First-principles data

According to r2SCAN, CdSnSbAs [Cc, No. 9] has a net magnetization of 0.00 μ_B/atom.

At the r²SCAN+SOC level, electrons as charge carriers in Cu₂ZnTiS₄ (copper zinc titanium sulfide) [I4̄2m, No. 121] (remark: The undoped crystal's own electrons and holes change the coefficient by 10 μV/K or more up to 10¹⁸ per cm³ at 600 K and up to 10¹⁹ at 900 K, and the second set's often at heavier doping and lower temperature too. Those values hang on the gap, and on giving electrons and holes the same relaxation time. r2SCAN usually makes a gap too narrow. HSE06 gives these bands a gap of 1.64 eV) shows a peak τ-scaled power factor σS²/τ at room temperature of 6.1 ×10¹⁰ W/(m K² s), a peak τ-scaled power factor σS²/τ at 600 K of 18 ×10¹⁰ W/(m K² s) and a peak τ-scaled power factor σS²/τ at 900 K of 30 ×10¹⁰ W/(m K² s).

According to HSE06 with spin-orbit coupling where it matters, at 300 K, CaMg2AsP [P2/c] (carriers: holes) has a hole density-of-states effective mass (HSE06) of 0.52 m0.

According to HSE06+SOC, ZnSe [Fm-3m] has a S (undoped, 300 K) of 46 μV K⁻¹, a S (undoped, 600 K) of 48 μV K⁻¹ and a S (undoped, 900 K) of 40 μV K⁻¹.

At the r²SCAN+rVV10 level, Cu₂ZrS₃ (copper zirconium sulfide) [P2₁/m, No. 11] shows an effective hole mass for density of states calculations of 2.8 m0, an effective density of states for holes at room temperature of 1.1e+20 cm^-3 and an energy separation ΔE to the next valence band of 0.37 eV.

At the r²SCAN+rVV10 level, K₃TmBi₂S₆ (potassium thulium bismuth sulfide) [C2/m, No. 12] (remark: 4f levels left out) shows an E_hull of 0.0 meV/atom, a ρ of 4.76 g/cc and a formation energy with SOC of -1.321 eV per atom.

According to r2SCAN, intermetallic LaRhHg [Cmcm, No. 63] has a spectral extent of optical hyperbolicity of 0.00 eV and an absorptive part ε_2 of the interband dielectric function averaged from 800 to 2500 nm of 40.

According to r2SCAN, Zr₄N (zirconium nitride) [Pm3̄m, No. 221] has a formation energy from the elements of -0.80 eV per atom.